Calculated properties

La4Cu3In (Pmm2) / DFT (r2SCAN) / formation energy: -0.24 eV/atom
Bi₈Te₉ (R3̄m, No. 166) / r2SCAN+rVV10 / shear modulus: 19.0 GPa / Young's modulus: 47.5 GPa / Poisson ratio: 0.25 / density: 7.88 g/cm³ / hydrostatic bulk modulus: 29.6 GPa / universal anisotropy index: 2.0
ordered Sr₀.₅Ca₀.₅Si₂ (I4̄m2, No. 119), (100) face, 4.3 Å thick film / HSE03+SOC / work function: 3.22 eV
I4₁/a SrWO₄ (112)/P1̄ HfZrO₄ (001) [baddeleyite (001)] interface / r2SCAN+rVV10 with HSE06 band edges / valence offset (film less substrate): -0.375 eV / conduction offset (film less substrate): 0.206 eV
Pd₅Cu₂Au₅ (C2/m, No. 12) / DFT (r2SCAN) / shear modulus: 43.2 GPa / Young's modulus: 119 GPa / Poisson ratio: 0.38 / density: 14.7 g/cm³ / hydrostatic bulk modulus: 168 GPa / universal anisotropy index: 1.4
Mg₂NiSO₃ (Amm2, No. 38) / PBEsol+DMFT / largest lasting moment of a d shell in the paramagnet: 0.050 μB / largest instantaneous moment of a d shell: 1.174 μB
fergusonite lanthanum niobate (C2/c, No. 15), Ce at the La position (Ce_La) / r2SCAN with HSE06 band edges / zero phonon line (hole capture at charge 0): 2.80 eV / relaxation energy (hole capture at charge 0): 0.70 eV / mean phonon energy (hole capture at charge 0): 72 meV / lower bound on the Huang Rhys factor (hole capture at charge 0): 9.7 / classical barrier to nonradiative capture (hole capture at charge 0): 1.56 eV / emission peak if radiative (hole capture at charge 0): 2.09 eV
Sc₃HfIn (P2₁/m, No. 11) / DFT (r2SCAN) / quadrupole coupling size (In): 8.25 MHz / highest NQR line (In): 1.31 MHz
Cu2PS3 (Imm2) / DFT (r2SCAN) / resistivity times mean free path along worst axis: 268 ×10⁻¹⁶ Ω m²
zinc-blende SiGe (F-43m), As on Si's site next to a vacancy of Ge, an ordered alloy / hybrid DFT (HSE06) (remark: As_Si–v_Ge(-1) can rearrange into a lower defect; v_Ge(-2) can rearrange into a lower defect) / binding energy (positive if they attract) (As_Si(+1) + v_Ge(-2) → As_Si–v_Ge(-1)): 1.71 eV
amorphous Sb48Ge12Te40 / r2SCAN+rVV10 (remark: a learned potential made the glass) / harmonic heat capacity (100 K): 0.174 J/(g K) / harmonic heat capacity (150 K): 0.192 J/(g K) / harmonic heat capacity (200 K): 0.200 J/(g K) / harmonic heat capacity (250 K): 0.204 J/(g K) / harmonic heat capacity (300 K): 0.206 J/(g K) / harmonic heat capacity (400 K): 0.208 J/(g K)
ordered KBr₀.₂Cl₀.₈ (C2/m, No. 12) / r2SCAN+rVV10 / electron density of states mass: 0.43 m_e / effective density of conduction states at 300 K: 7.1e+18 per cm³ / distance to the next conduction band: 1.66 eV / hole mass: 3.4 m_e / hole density of states mass: 5.6 m_e / effective density of valence states at 300 K: 3.3e+20 per cm³